DFT results

According to r2SCAN+rVV10, Y4AsTeSe2 (P2/m) has a plasma frequency of 3.93 eV, a rms Fermi velocity of 6.27 ×10⁵ m/s, a resistivity times mean free path of 21.2 ×10⁻¹⁶ Ω m², a lowest plasma frequency of 3.24 eV, a highest plasma frequency of 4.25 eV and a resistivity times mean free path along best axis of 18.4 ×10⁻¹⁶ Ω m².
At the r2SCAN meta-GGA level, the calcium indium antimonide Ca₄InSb (No. 123) shows a nearest neighbours (Ca–In) of 3.23 Å and a nearest neighbours (Ca–Sb) of 3.31 Å.
According to r2SCAN+rVV10, Cu3NbTe2Se2 (Cmm2) has an electrons per atom (filled shells, Cu 3d) of 9.7, a band centre from the valence band top (filled shells, Cu 3d) of -2.54 eV, an electrons per atom (filled shells, Nb 4d) of 4.3, a band centre from the valence band top (filled shells, Nb 4d) of -3.00 eV, an electrons per atom (filled shells, Te 5s) of 1.8 and a band centre from the valence band top (filled shells, Te 5s) of -11.38 eV.
According to r2SCAN meta-GGA, Zr₈RhPd₃ intermetallic (No. 123) has a mean Bader basin volume (Zr) of 17.5 Å³, a mean Bader basin volume (Rh) of 23.4 Å³ and a mean Bader basin volume (Pd) of 23.4 Å³.
At the r2SCAN meta-GGA level, YAgSnS4 (Imma) shows a formation energy of -1.1 eV/atom.
According to r2SCAN with HSE06 band edges, interstitial Al in AlN (P42/mnm) (in the growth that favours it most) has a formation energy with Fermi level at valence band top (charge -3) of 24.41 eV.
According to r2SCAN+rVV10, Sc6SnSb5 (C2/m) has a unscreened plasma energy of free electrons of 2.97 eV, a lowest plasmon of 15.49 eV, a sunlight absorbed by an opaque piece of 54 %, a daylight through a 10 nm film of 32 %, a width of hyperbolic range of 0.00 eV and a mean interband ε2 from 800 to 2500 nm of 19.
At the HSE06 hybrid DFT level, Na2TiTeO6 (Fm-3m) shows an onset of strong absorption (10 per μm) of 4.815 eV, a reflectance at 589 nm of 10.71 %, a refractive index at 589 nm of 1.973, an extinction coefficient at 589 nm of 0.000, a refractive index at 193 nm of 1.453 and an extinction coefficient at 193 nm of 0.946.
According to r2SCAN+U, ErCrTeO6 (P-31c) has a formation energy of -2.4 eV/atom.
According to rev-vdW-DF2, Zr₈Au intermetallic (No. 139) (remark: doubtful: it includes the strain energy of another functional's geometry) has a formation energy of -0.1 eV/atom.
At the r2SCAN+rVV10 level, Sr₃GeO₅ (No. 108) shows a bulk modulus of 87 GPa.
According to r2SCAN+SOC, holes in Bi2(SO4)(TeO3)2 (C2/c) (remark: The holes are so heavy that they may hop rather than move in bands, which the calculation assumes) has a highest power factor over relaxation time (300 K) of 6.9 ×10¹⁰ W/(m K² s), a highest power factor over relaxation time (600 K) of 11 ×10¹⁰ W/(m K² s) and a highest power factor over relaxation time (900 K) of 12 ×10¹⁰ W/(m K² s).
At the r2SCAN meta-GGA level, F(O)–Vac(Hf) in hafnium zirconium oxide HfZrO₄ (No. 7) (atomically ordered alloy) (remark: F_O–v_Hf(+1) can rearrange into a lower defect; the host may rearrange around F_O–v_Hf(+1); the host may rearrange around F_O–v_Hf(0); F_O–v_Hf can rearrange into a lower defect) shows a transition level above valence band (+1/0) of 0.33 eV.
According to r2SCAN shifted to the HSE06 gap, SrHfO3 (Imma) has a refractive index at long wavelengths of 1.95, an electronic permittivity of 3.82, a refractive index at 589 nm of 1.98, a birefringence at long wavelengths of 0.017, a birefringence at 589 nm of 0.018 and a Abbe number of 45.
At the r2SCAN+SOC level, the lanthanum copper mercury silicide LaCu₂HgSi (No. 107) (in the LaZn₂HgSi lattice) shows a density of states within about 0.2 eV of the Fermi level of 0.480 states/eV per atom.
According to HSE06+BSE, BiPO4 (I41/a) has a refractive index at 589 nm with excitons of 2.199.
At the HSE06 hybrid DFT level, Co3Ga (P63/mmc) shows a calculated band gap of 0.0 eV.
At the r2SCAN+rVV10 and r2SCAN level, Ag₂SiSe₃ (No. 9) shows an elastic constant (C46) of -3.3 GPa.
At the DFT-LDA level, Al2PAs (I-42d) shows a hole mass (harmonic mean over directions) of 0.284 m_e.
At the r2SCAN meta-GGA level, a (110) slab of Mg₃Mo₂Al₁₈ intermetallic (No. 227) (top layer Al (out of Mg₂MoAl₄), then 3 Al) shows a work function of 4.7 eV.
According to r2SCAN+rVV10, Si–La–Al–O glass (20.1 at.% Si, 12.9 at.% La, 2.9 at.% Al and 64 at.% O) (remark: a learned potential made the glass) has an electronic dielectric constant of 3.01 and a static dielectric constant of 11.9.
At the r2SCAN meta-GGA level, PtGe on a ZnO(101̄0) substrate shows an interface energy of 1.16 J/m².
At the r2SCAN+U+rVV10 shifted to the HSE06 gap level, C₈H₁₈Cl₃FeN₂O₆ (No. 5) shows an onset of direct absorption at 1 per μm of 3.61 eV, a calculated onset above band gap of 0.20 eV, an onset of direct absorption at 10 per μm of 4.27 eV, a direct absorption at 589 nm of 0.00 per μm and an efficiency of an ideal solar cell 0.5 μm thick by direct absorption of 0.8 %.
At the r2SCAN+rVV10 level, TeSe₂ (No. 166) shows a bulk modulus of 30 GPa.